Calculated properties

Compound; Symmetry; Method; Result
Ti4Cd9Ga3; P4/mmm; r²SCAN+rVV10; "unit-cell volume (Z = 1) 293.6 Å³; volume per atom 18.35 Å³"
tetragonal iron trigallide; P4_2/mnm; r²SCAN+rVV10; "cell volume V 245.9 Å³; number of formula units Z 4"
tetragonal ordered Hf0.25Zr0.75C; I4/mmm; HSE06 hybrid DFT; "volume of the unit cell (16 atoms) 204.8 Å³; volume per atom 12.80 Å³"
tetragonal Sc5Mg2Pt2In; P4/mbm; r2SCAN meta-GGA; "unit cell volume 450.2 Å³; number of atoms in the cell 20"
tetragonal PbNd2S4; I-42d; HSE06 hybrid DFT; "cell volume 651.3 Å³; number of formula units Z 4; volume per atom 23.26 Å³"
monoclinic Li4Ba2Ca2Sb3As; Cm; r2SCAN meta-GGA; "volume of the unit cell 646.2 Å³; number of formula units Z 2; volume per atom 26.93 Å³"
rhombohedral ordered Hg0.5Zn0.5Se0.5Te0.5; R3m; r2SCAN meta-GGA; volume of the unit cell (hexagonal axes, 12 atoms) 347.0 Å³
rhombohedral Lu4AlGa3O12; R3; GGA-PBE; "unit cell volume (hexagonal axes) 701.3 Å³; number of formula units Z 3"
cubic carbon; Ia-3; SevenNet-l3i5 (machine-learned potential); "cell volume V 89.73 Å³; number of atoms in the cell 16"
LiLuCr3O8; P3m1; PBE+U; volume of the unit cell (Z = 1) 143.0 Å³
tetragonal Al3B2Sb5; I-4m2; GGA-PBEsol; "volume of the unit cell (20 atoms) 487.7 Å³; volume per atom 24.38 Å³"
rhombohedral ordered HgTe0.25S0.75; R3m; r²SCAN+rVV10; cell volume V (hexagonal axes, 24 atoms) 665.5 Å³
perovskite YRuO3; -; r2SCAN meta-GGA; volume of the unit cell (20 atoms) 228.6 Å³
triclinic C2H7N3O2; P-1; HSE06+D3(BJ); "unit cell volume 219.7 Å³; number of atoms in the cell 28"
Mg5VO6; C2/m; r²SCAN+U; "unit cell volume 227.0 Å³; number of formula units Z 2"
tetragonal magnesium monoxide; P4/mmm; DFT-LDA; "unit-cell volume 30.12 Å³; number of atoms in the cell 2"